Computed values

Cs5Tl2Br12 (space group P-1) by r2SCAN+rVV10 => other spins edge below the valence band top 0.21 eV, other spins edge above the conduction band bottom 0.46 eV
La2MgRhO6 (space group P21/c) by DFT-r2SCAN => other spins edge below the valence band top 0.18 eV, other spins edge above the conduction band bottom 2.31 eV
Rb$_{2}$NaMnO$_{4}$ (space group P2$_{1}$/m) by r2SCAN+U => other spins edge below the valence band top 1.15 eV, other spins edge above the conduction band bottom 0.77 eV
MgFeSi₄O₁₀ (space group P4/ncc, #130) by r2SCAN+U => other spins edge below the valence band top 0.42 eV, other spins edge above the conduction band bottom 0.05 eV
C$_{18}$H$_{16}$CoN$_{14}$O$_{2}$ (space group P$\bar{1}$) by r2SCAN+rVV10 => other spins edge below the valence band top 0.34 eV, other spins edge above the conduction band bottom 0.44 eV
Ca2RhPuO6 (space group P21/c) by r2SCAN+U => other spins edge below the valence band top 0.12 eV, other spins edge above the conduction band bottom 0.83 eV
LaCr$_{4}$Am$_{3}$O$_{12}$ (space group Pm) by r2SCAN+U => other spins edge below the valence band top 0.98 eV, other spins edge above the conduction band bottom 1.60 eV
Ba$_{2}$CrCl$_{6}$ (space group P2$_{1}$/c) by r2SCAN+U+rVV10 => other spins edge below the valence band top 2.27 eV, other spins edge above the conduction band bottom 1.63 eV
Li2MnCr2Ti2(PO4)6 (space group P-1) by r2SCAN+U => other spins edge below the valence band top 0.16 eV, other spins edge above the conduction band bottom 0.01 eV
Ac$_{2}$PuO$_{6}$ (space group Pnnm) by r2SCAN+U => other spins edge below the valence band top 0.72 eV, other spins edge above the conduction band bottom 0.77 eV
Ba2MnB6O12 (space group R-3) by r2SCAN+U => other spins edge below the valence band top 1.74 eV, other spins edge above the conduction band bottom 0.10 eV
MgCrV(PO4)2F2 (space group P1) by r2SCAN+U => other spins edge below the valence band top 1.39 eV, other spins edge above the conduction band bottom 1.29 eV